We ran r2SCAN+U on PuLi2RbCl6 (R-3, rhombohedral) and found that its calculated Eg is 2.04 eV.
We ran DD-RSH-CAM with spin-orbit coupling on Li5Ag5Sc6In4O20 (C2/m) and found that its calculated energy by which the lowest direct gap exceeds the band gap with the DD-RSH-CAM functional is 0.02 eV.
When Fe2Li4O5 (Cmmm, orthorhombic) is calculated with r2SCAN with spin–orbit coupling, the MAE/V is 0.23 MJ/m³ and the MCA energy is 0.071 meV per magnetic atom.
We ran HSE06+D3 on RhCeAs (Pnma, orthorhombic) and found that its spin magnetic moment of Ce is 0.96 μ_B.
We ran r2SCAN+rVV10 on cesium platinide (Cs2Pt) (P63/mmc, hexagonal) and found that its formation energy per atom is -0.09 eV atom⁻¹.
When Sn2IrCa (Cmcm, orthorhombic) is calculated with rev-vdW-DF2, the atomic volume is 24.6 Å³ per atom.
When Se vacancy in defect chalcopyrite ZnGa2Se4 (I-4) is calculated with r2SCAN with HSE06 band edges, the ZPL position for electron capture by a center of charge +2 is 1.30 eV, the Franck–Condon relaxation energy on electron trapping by the +2 charge state is 0.91 eV, the mean phonon energy ħω for electron capture at q = +2 is 10 meV, the lower limit of the Huang-Rhys parameter for electron capture at q = +2 is 92.0 and the classical electron capture barrier for charge state +2 is 0.04 eV.
When SnCo8Sc3 (P3m1, trigonal) is calculated with r2SCAN meta-GGA, the atomic volume is 13.8 Å³ per atom.